Calculated properties

At the DFT (r2SCAN) level, Ba2Nb4O6N (I4/mmm) shows a net moment of 0.00 μB/formula unit.
At the DFT (r2SCAN) level, skutterudite LaFe3CoSb12 (R-3) shows a net moment per formula unit of 0.00 μB.
According to hybrid DFT (HSE06), AgHg2BSe4 (I-4) has a net magnetic moment of 0.00 μB/formula unit.
At the DFT (r2SCAN) level, Co3TeO6 (R3) (remark: not the ground state) shows a magnetic moment per formula unit of 9.00 μB.
At the DFT-PBEsol level, La3SbSe2 (Immm) shows a net moment of 0.00 μB/formula unit.
According to BEEF-vdW, Mg3Sc4Ir intermetallic (P4/mmm) (remark: doubtful; another spin order may be lower) has a magnetic moment of 0.64 μB per formula unit.
According to DFT (r2SCAN), FePtMn2Ni4 intermetallic (Amm2) (remark: another spin order may be lower) has a total magnetic moment of 13.35 μB per formula unit.
At the r2SCAN+rVV10 level, β-HgS (F-43m) shows a magnetic moment of 0.00 μB per formula unit.
According to r2SCAN+rVV10, BaCu intermetallic (Cmcm) has a magnetic moment of 0.00 μB/formula unit.
At the DFT (r2SCAN) level, Co3Ni7 intermetallic (C2/m) shows a net magnetic moment of 10.83 μB per formula unit.
According to DFT (r2SCAN), BaNi2Ga5 intermetallic (Immm) has a total spin moment of 0.00 μB per formula unit.
At the vdW-DF-C09 level, IrNi3 intermetallic (C2/m) shows a net magnetic moment of 1.68 μB per formula unit.